Simulation summary

Task: estimate the PBEsol result for IrRh4Al5 [P4/mmm, no. 123].
Answer: cell volume V 131.7 Å³ and number of formula units Z 1

Q: What does r²SCAN give for La4Mo2O11 [P42/n, no. 86]?
A: The cell volume V is 960.2 Å³ and the number of atoms in the cell is 68.

Q: What does r2SCAN+rVV10 give for ThPb [Fm-3m]?
A: The cell volume V (Z = 4) is 268.6 Å³.

Task: estimate the PBEsol result for ScPd2Be2 [I4/mmm, no. 139].
Answer: cell volume V 138.4 Å³ and number of formula units Z 2

Task: estimate the r²SCAN result for Th2CH3 [P-3m1, no. 164].
Answer: cell volume V 78.42 Å³ and number of formula units Z 1

Task: estimate the r²SCAN result for Cr2Fe [Fmmm, no. 69].
Answer: cell volume V 135.3 Å³, number of formula units Z 4 and volume per atom 11.28 Å³

Q: What does r2SCAN+U give for K3MgCo2F9 [P4/mmm, no. 123]?
A: The cell volume V is 197.7 Å³, the number of formula units Z is 1 and the volume per atom is 13.18 Å³.

Task: estimate the sX-LDA result for Pb2P2Te5 [P-3m1].
Answer: cell volume V 251.0 Å³ and number of atoms in the cell 9